DFT results

r2SCAN+rVV10 run on Tl2Ac2SnTe5 in Cm finished: low-frequency dielectric constant = 27.1
PBEsol run on NaK3Te2O6 in P-3 finished: low-frequency dielectric constant = 8.8
r2SCAN run on corundum-type Ta2Mg4O9 in P-3c1 finished: low-frequency dielectric constant = 11.9; vs observed: static permittivity 11.5 (ceramic, microwave frequency)
PBE+D3(BJ) run on Au2WS4 in P-42m, +3% uniaxial strain along [110] (remark: doubtful) finished: low-frequency dielectric constant = 7.7